Calculated properties

Q: What does r2SCAN give for W₄Si₃ [#191]?
A: The volume of the conventional unit cell is 97.51 Å³ and the number of atoms in the cell is 7.

Task: estimate the r2SCAN result for gallium(II) sulfide (GaS) [#58].
Answer: volume of the conventional unit cell 181.0 Å³, number of atoms in the cell 8 and volume per atom 22.63 Å³

Task: estimate the r2SCAN+rVV10 result for As16Te3 [R-3m].
Answer: volume of the conventional unit cell (hexagonal axes) 1337 Å³ and number of formula units Z 3

Task: estimate the PBEsol result for In₇Pb₅ [#25].
Answer: volume of the conventional unit cell (12 atoms) 331.9 Å³

Task: estimate the r2SCAN result for Y₂MgGa₉ [#123].
Answer: volume of the conventional unit cell (12 atoms) 224.4 Å³

Q: What does PBEsol give for B₃AlN₂P₂ [#156]?
A: The volume of the conventional unit cell is 80.76 Å³, the number of atoms in the cell is 8 and the volume per atom is 10.09 Å³.

Q: What does r2SCAN give for Ni₃Al₉Si [#194]?
A: The volume of the conventional unit cell is 359.6 Å³, the number of atoms in the cell is 26 and the volume per atom is 13.83 Å³.

Task: estimate the r2SCAN result for In₂PAs [#115].
Answer: volume of the conventional unit cell 108.3 Å³, number of formula units Z 1 and volume per atom 27.07 Å³